- PtHg₂ (P4/mmm): r2SCAN plasma frequency 6.48 eV, rms Fermi velocity 11.1 ×10⁵ m/s, resistivity times mean free path 13.4 ×10⁻¹⁶ Ω m², lowest plasma frequency 5.58 eV, highest plasma frequency 6.88 eV, resistivity times mean free path along best axis 12.0 ×10⁻¹⁶ Ω m²